First-principles data

Task: estimate the a learned potential, quasi-harmonic to first order, at constant pressure, on a structure that the potential relaxed and DFT didn't result for MgRuAs (space group P4/nmm, #129).
Answer: heat capacity at constant pressure at 300 K by a learned potential 70.5 J/(mol K)

Task: estimate the a learned potential, harmonic, at constant volume, on a structure that the potential relaxed and DFT didn't result for SbBO$_{3}$ (space group P2$_{1}$/c, #14).
Answer: harmonic heat capacity at 298 K by a learned potential 80.0 J/(mol K)

Task: estimate the PET-MAD, anharmonic (SCPH), at 300 K, on a structure that the potential relaxed and DFT didn't result for BaHg$_{2}$Sn$_{2}$ (space group I4/mmm, #139) (temperature: 300).
Answer: volume at 300 K by SCPH in a learned potential 30.76 Å³ per atom and vibrational entropy at 300 K by SCPH in a learned potential 272.0 J/(mol K)

Task: estimate the PBEsol, quasi-harmonic to first order, at constant pressure result for ThSi (space group Pnma, #62).
Answer: heat capacity at constant pressure at 300 K by PBEsol 48.2 J/(mol K)

Q: What does self-consistent phonons (a learned potential corrected by r²SCAN+rVV10, on DFT's structure as the potential relaxed it when warm) give for ordered Sn$_{0.2}$Si$_{0.8}$ (space group Pnma, #62) (temperature: 300)?
A: The vibrational entropy at 300 K by SCPH in a potential corrected to r2SCAN is 23.6 J/(mol K) and the temperature from which it is stable by SCPH in a potential corrected to r2SCAN is 0.0 K.

Task: estimate the PET-OMat, quasi-harmonic to first order, at constant pressure (on a structure that the potential relaxed and DFT didn't) result for NiAs2O6 (space group P-31m).
Answer: heat capacity at constant pressure at 300 K by a learned potential 161.1 J/(mol K)

Q: What does a learned potential, quasi-harmonic to first order, at constant pressure, on a structure that the potential relaxed and DFT didn't give for Gd$_{3}$TiBi$_{5}$ (space group P6$_{3}$/mcm, #193)?
A: The heat capacity at constant pressure at 300 K by a learned potential is 225.9 J/(mol K).

Q: What does PBEsol, harmonic give for TbCo2Si2 (space group I4/mmm)?
A: The ratio of the lowest phonon gap's upper edge to its lower (1 if there is no gap) by PBEsol is 1.38, the zero-point energy by PBEsol is 47.5 meV per atom and the vibrational entropy at 298 K by PBEsol is 122.5 J/(mol K).

Q: What does PBEsol, harmonic give for Li4BaTe3 (space group P4/mmm) (element: Ba)?
A: The ratio of the lowest phonon gap's upper edge to its lower (1 if there is no gap) by PBEsol is 2.01, the zero-point energy by PBEsol is 35.0 meV per atom, the vibrational entropy at 298 K by PBEsol is 282.4 J/(mol K), the mean frequency of Ba's vibrations by PBEsol is 60 cm⁻¹, the mean force constant of Ba by PBEsol is 33 N/m and the root-mean-square displacement of Ba along one axis at 0 K by PBEsol is 0.0481 Å.

Task: estimate the DFT-PBEsol result for CaLa (space group P4/mmm, #123).
Answer: mean linear thermal expansion coefficient at 300 K 7.251 10⁻⁶/K, mean Grüneisen parameter at 300 K 0.457, heat capacity at constant pressure at 300 K 51.42 J/(mol K) and entropy at 298.15 K 102.74 J/(mol K)

Q: What does PBEsol, harmonic give for LaMg$_{2}$Si$_{2}$ (space group I4/mmm, #139) (element: La)?
A: The ratio of the lowest phonon gap's upper edge to its lower (1 if there is no gap) by PBEsol is 1.18, the zero-point energy by PBEsol is 38.4 meV per atom, the vibrational entropy at 298 K by PBEsol is 143.5 J/(mol K), the mean frequency of La's vibrations by PBEsol is 99 cm⁻¹, the mean force constant of La by PBEsol is 86 N/m and the root-mean-square displacement of La along one axis at 0 K by PBEsol is 0.0362 Å.

Q: What does PBEsol, harmonic give for NaGaO$_{2}$ (space group R$\bar{3}$m, #166)?
A: The ratio of the lowest phonon gap's upper edge to its lower (1 if there is no gap) by PBEsol is 1, the zero-point energy by PBEsol is 60.8 meV per atom, the vibrational entropy at 298 K by PBEsol is 75.6 J/(mol K) and the harmonic heat capacity at 298 K by PBEsol is 80.0 J/(mol K).

Task: estimate the PET-MAD, harmonic (on a structure that the potential relaxed and DFT didn't) result for RbBa$_{3}$As$_{2}$H (space group Imm2, #44) (element: Ba).
Answer: ratio of the lowest phonon gap's upper edge to its lower (1 if there is no gap) by a learned potential 3.2, zero-point energy by a learned potential 35.1 meV per atom, vibrational entropy at 298 K by a learned potential 307.3 J/(mol K), harmonic heat capacity at 298 K by a learned potential 155.4 J/(mol K), mean frequency of Ba's vibrations by a learned potential 70 cm⁻¹ and root-mean-square displacement of Ba along one axis at 298 K by a learned potential 0.148 Å

Task: estimate the r²SCAN+rVV10, harmonic, at constant volume result for CsCuMgTe2 (space group I-4m2) (element: Cu).
Answer: harmonic heat capacity at 298 K by r2SCAN 120.5 J/(mol K)

Task: estimate the PET-MAD, harmonic, at constant volume, on a structure that the potential relaxed and DFT didn't result for KNa$_{2}$PO$_{4}$ (space group Pnma, #62).
Answer: harmonic heat capacity at 298 K by a learned potential 150.4 J/(mol K)

Task: estimate the PBEsol, harmonic result for VCuBe4 (space group P-3m1).
Answer: ratio of the lowest phonon gap's upper edge to its lower (1 if there is no gap) by PBEsol 1.01, zero-point energy by PBEsol 76.0 meV per atom, vibrational entropy at 298 K by PBEsol 91.8 J/(mol K) and harmonic heat capacity at 298 K by PBEsol 107.4 J/(mol K)

Task: estimate the r²SCAN, quasi-harmonic to first order, at constant pressure, with the electrons' part, if any result for NaGa$_{4}$ (space group I4/mmm, #139).
Answer: heat capacity at constant pressure at 300 K by r2SCAN 124.0 J/(mol K)

Task: estimate the PBEsol, quasi-harmonic to first order, at constant pressure result for NbSiP (space group P4/nmm, #129).
Answer: heat capacity at constant pressure at 300 K by PBEsol 64.5 J/(mol K)

Task: estimate the a learned potential, harmonic, at constant volume, on a structure that the potential relaxed and DFT didn't result for Cs$_{4}$Sb$_{2}$S$_{5}$ (space group C2, #5).
Answer: harmonic heat capacity at 298 K by a learned potential 261 J/(mol K)

Task: estimate the DFT-PBEsol result for Li8TeS3 (space group Pm-3m).
Answer: mean electronic relative permittivity 4.299, mean linear thermal expansion coefficient at 300 K 24.38 10⁻⁶/K, mean Grüneisen parameter at 300 K 1.292, heat capacity at constant pressure at 300 K 263.5 J/(mol K), entropy at 298.15 K 272.4 J/(mol K) and long-wavelength refractive index (mean over directions) 2.073

Task: estimate the DFT-PBEsol result for zinc-blende GaSb (space group F-43m).
Answer: mean linear thermal expansion coefficient at 300 K 6.455 10⁻⁶/K, mean Grüneisen parameter at 300 K 0.728, heat capacity at constant pressure at 300 K 47.80 J/(mol K) and entropy at 298.15 K 77.32 J/(mol K)
Measurements on GaSb (F-43m) find a linear thermal expansion coefficient of 6.7 10⁻⁶/K (300 K), a Grüneisen parameter of 0.75 (high-temperature value, thermal expansion), a heat capacity of 11.6 cal/(mol K) (298 K, calorimetry) and a standard entropy of 76.1 J/(mol K) (298 K).

Q: What does DFT-PBEsol give for defect chalcopyrite CdGa$_{2}$Se$_{4}$?
A: The lowest optical phonon at the zone centre (negative if imaginary) is 63.60 cm⁻¹, the mean linear thermal expansion coefficient at 300 K is 8.836 10⁻⁶/K, the mean Grüneisen parameter at 300 K is 0.624, the heat capacity at constant pressure at 300 K is 166.67 J/(mol K) and the entropy at 298.15 K is 266.70 J/(mol K).
Measurements on CdGa2Se4 (I-4) find a linear thermal expansion coefficient of 14 10⁻⁶/K (along a, 300 to 873 K).

Task: estimate the PBEsol, harmonic result for ZrPtSn (space group Pnma) (element: Sn).
Answer: ratio of the lowest phonon gap's upper edge to its lower (1 if there is no gap) by PBEsol 1, zero-point energy by PBEsol 25.5 meV per atom, vibrational entropy at 298 K by PBEsol 115.8 J/(mol K), mean frequency of Sn's vibrations by PBEsol 160 cm⁻¹, mean force constant of Sn by PBEsol 207 N/m and root-mean-square displacement of Sn along one axis at 0 K by PBEsol 0.0343 Å

Q: What does a learned potential, quasi-harmonic to first order, at constant pressure, on a structure that the potential relaxed and DFT didn't give for CaAgSb (space group Pnma, #62)?
A: The heat capacity at constant pressure at 300 K by a learned potential is 74.7 J/(mol K).